Computed values

* Na2SbSO4F3 (Cmce, no. 64): r²SCAN energy above the hull (EAH) 0.0 meV per atom, cohesive energy 4.15 eV per atom, theoretical density 3.59 g/cm3, heat of formation with spin-orbit effects included -2.179 eV per atom
* PbMg3(CO3)4 (R32): r²SCAN energy above the hull (EAH) 13 meV per atom, cohesive energy 5.64 eV per atom, theoretical density 4.09 g/cm3, heat of formation with spin-orbit effects included -2.002 eV per atom
* RbTiICl4 (C2/m): r2SCAN+rVV10 energy above the hull (EAH) 78 meV per atom, cohesive energy 3.60 eV per atom, theoretical density 2.73 g/cm3, heat of formation with spin-orbit effects included -1.818 eV per atom
* Cs2Li2CaI6 (C2/m): r2SCAN+rVV10 energy above the hull (EAH) 65 meV per atom, cohesive energy 3.04 eV per atom, theoretical density 3.75 g/cm3, heat of formation with spin-orbit effects included -1.589 eV per atom